Calculated properties

1. AlAuO2 (I-42d): N12 near-Fermi-level density of states (DOS, window half-width ≈ 0.2 eV) 0.403 states/eV per atom
2. CuBa2O3 (Immm), (001) biaxial strain, ε = -0.75%: HSE06 near-Fermi-level density of states (DOS, window half-width ≈ 0.2 eV) 0.089 states/eV per atom, E(ε) − E(0) 0.905 meV atom⁻¹, half-trace of the in-plane stress tensor (compression negative) -1.120 GPa
3. Zn3Ag2 (R-3m): vdW-DF-C09 near-Fermi-level density of states (DOS, window half-width ≈ 0.2 eV) 0.219 states/eV per atom
4. Bi2IrLiO6 (R3), -3.6% equibiaxial strain in (11-20), other strain components zero: LAK near-Fermi-level density of states (DOS, window half-width ≈ 0.2 eV) 0.457 states/eV per atom
5. CoRu4Zr5 (P4/mmm), under 3 GPa: r²SCAN (remark: doubtful) near-Fermi-level density of states (DOS, window half-width ≈ 0.2 eV) 0.413 states/eV per atom
6. AlHf5C2 (P-6m2): HSE06 near-Fermi-level density of states (DOS, window half-width ≈ 0.2 eV) 0.275 states/eV per atom
7. V2Al3 (C2/m), +2% uniaxial strain along [001], other dimensions held: r²SCAN near-Fermi-level density of states (DOS, window half-width ≈ 0.2 eV) 0.351 states/eV per atom, E(ε) − E(0) 4.325 meV atom⁻¹, uniaxial stress (tension positive) 4.777 GPa
8. Sc4As3 (R-3m), at 4 GPa: PBEsol near-Fermi-level density of states (DOS, window half-width ≈ 0.2 eV) 0.481 states/eV per atom
9. BiGa (Pm-3m): rMS-RPBEl near-Fermi-level density of states (DOS, window half-width ≈ 0.2 eV) 0.540 states/eV per atom, avg. Fermi velocity v_F 12.28 10⁵ m/s
10. ZrScSi2Sb2 (P4mm): r2SCAN+SOC near-Fermi-level density of states (DOS, window half-width ≈ 0.2 eV) 0.416 states/eV per atom
11. Ir2Nb3Ti3 (Pmm2): WC+SOC near-Fermi-level density of states (DOS, window half-width ≈ 0.2 eV) 0.872 states/eV per atom
12. AlWNbTi (P4mm), under 7.5 GPa: revTPSS near-Fermi-level density of states (DOS, window half-width ≈ 0.2 eV) 0.541 states/eV per atom, avg. Fermi velocity v_F 2.945 10⁵ m/s